* NaVMoCl6 (P312): r2SCAN+U+rVV10 magnetization M 0.00 μ_B/atom
* Cu3Zn2In3S8 (No. 81): r²SCAN magnetization M 0.00 μ_B/atom
* NaHoTi2O6 (No. 11): r²SCAN (remark: 4f moments left out) magnetization M 0.00 μ_B/atom
* WReS3Te (No. 156): vdW-DF2 magnetization M 0.00 μ_B/atom
* sodium azide (No. 119): r²SCAN magnetization M 0.00 μ_B/atom
* K2AgCuO4 (Immm): r²SCAN magnetization M 0.00 μ_B/atom
* ZnSeO3·H2O (No. 9): r2SCAN+rVV10 magnetization M 0.00 μ_B/atom
* Ca2Yb2Sb2O (No. 139): r2SCAN+rVV10 magnetization M 0.00 μ_B/atom
* TaI3Br2 (No. 59): r2SCAN+D4 magnetization M 0.00 μ_B/atom
* SrInGa (P-6m2): r²SCAN magnetization M 0.00 μ_B/atom
* BiFeO3 (P4mm), +1.6% biaxial strain in the (001) plane, other dimensions held: mBJ magnetization M 0.00 μ_B/atom; vs experiment: BiFeO3 (perovskite): saturation moment per atom 0.01 μB (in a saturating field, 5 K, weak ferromagnetism of canted antiferromagnet, epitaxial film, SQUID magnetometry)
* FeZr2S4 (No. 8): r²SCAN magnetization M 0.00 μ_B/atom
* ZrBe2H2 (No. 191): r²SCAN magnetization M 0.00 μ_B/atom
* LiCuO2 (No. 156): r²SCAN magnetization M 0.00 μ_B/atom
* KBaSiP2 (No. 69): GGA-PBE magnetization M 0.00 μ_B/atom
* MgReCO6 (No. 2): r²SCAN magnetization M 0.00 μ_B/atom
* Ti2CP (No. 194): GGA-PBEsol magnetization M 0.00 μ_B/atom
* Sc2Al3C3N (No. 194): GGA-PBE magnetization M 0.00 μ_B/atom
* Nb2Te (No. 129): r²SCAN (remark: the magnetic order is undecided) magnetization M 0.02 μ_B/atom
* chromium(VI) sulfide (No. 204): GGA-PBE magnetization M 0.00 μ_B/atom
* CeNiIrH2 (No. 194): r²SCAN (remark: the magnetic order is undecided) magnetization M 0.19 μ_B/atom
* layered perovskite NaLaTiO4: r²SCAN magnetization M 0.00 μ_B/atom
* Ca5N (P-3m1): r²SCAN magnetization M 0.00 μ_B/atom
* AgPtCl6 (No. 148): r2SCAN+rVV10 magnetization M 0.12 μ_B/atom